DFT results

[r²SCAN] Rh1 Ru1 Sn1 Zr1 (space group F-43m, no. 216): maximum on-site magnetic moment = 0.56 μ_B, net magnetization = 0.17 T, Fermi-level spin polarization magnitude = 96 %, ferromagnetic stabilization energy relative to the lowest competing magnetic order = 14 meV per magnetic atom
[r²SCAN+U+rVV10] Ca1 H3 Mn1 O4 (space group P-1, no. 2): maximum on-site magnetic moment = 3.33 μ_B, net magnetization = 0.00 T, ferromagnetic stabilization energy relative to the lowest competing magnetic order = -3 meV per magnetic atom
[r²SCAN+U] B2 Mn1 O4 (space group I-4, no. 82): maximum on-site magnetic moment = 4.18 μ_B, net magnetization = 0.00 T
[HSE06] Au1 F6 Ni1 (space group R-3, no. 148): maximum on-site magnetic moment = 1.69 μ_B, net magnetization = 0.11 T, ferromagnetic stabilization energy relative to the lowest competing magnetic order = 9 meV per magnetic atom
[r²SCAN+rVV10] As1 Mn3 Rh4 (space group R-3m, no. 166): maximum on-site magnetic moment = 3.98 μ_B, net magnetization = 1.48 T, Fermi-level spin polarization magnitude = 91 %, ferromagnetic stabilization energy relative to the lowest competing magnetic order = 25.2 meV per magnetic atom
[r²SCAN+rVV10] ThOsCl (space group P-3m1) (remark: the magnetic order is undecided): maximum on-site magnetic moment = 0.13 μ_B, net magnetization = 0.02 T, Fermi-level spin polarization magnitude = 25 %, ferromagnetic stabilization energy relative to the lowest competing magnetic order = 0.0 meV per magnetic atom
[PBE] BaEu2Au2As2 (space group Immm): maximum on-site magnetic moment = 6.72 μ_B, net magnetization = 0.84 T, Fermi-level spin polarization magnitude = 88 %, ferromagnetic stabilization energy relative to the lowest competing magnetic order = 3 meV per magnetic atom
[r²SCAN] V4Ni2ZnB4 (space group Immm): maximum on-site magnetic moment = 0.25 μ_B, net magnetization = 0.00 T, Fermi-level spin polarization magnitude = 0.0 %, ferromagnetic stabilization energy relative to the lowest competing magnetic order = -0.6 meV per magnetic atom